First-principles data

Compound & Space group & Case & Functional & S (p = 10¹⁹ cm⁻³, T = 600 K, constant τ) [uV/K] & Conductivity effective mass m*c for 10¹⁹ cm⁻³ p-type doping at 600 K [m₀] & Fermi surface complexity factor at a hole concentration of 10¹⁹ cm⁻³ and 600 K & Power factor S²σ at optimal hole doping at 600 K for a relaxation time of 10 fs [μW/(cm K²)] & Best-axis power factor S²σ at optimal hole doping at 600 K for a relaxation time of 10 fs [μW/(cm K²)] & Thermoelectric power factor (PF) anisotropy ratio, best/worst axis, with hole doping optimised for the best axis (T = 600 K) \\
\hline
BiRhTe & P2_13, No. 198 & temperature: 600, bands: hse06, doping: 19 & Boltzmann transport at a constant relaxation time (r²SCAN's bands fitted to HSE06's, without spin-orbit coupling) & 374 & 0.30 & 12.1 & 79.9 & 79.9 & 1.0 \\